compound; symmetry; functional; atomic volume [A^3/atom]
tetragonal Pt2CuAl; P4/mmm, #123; DFT (r2SCAN); 13.8
monoclinic Hf2VPtSe6Te2; Pm, #6; rev-vdW-DF2; 24.3
MgTl2SeSTe2; P1; MACE-MPA-0 (machine-learned potential); 33.7
orthorhombic Mg4BeSi10O25; Cmme, #67; DFT (r2SCAN); 14.1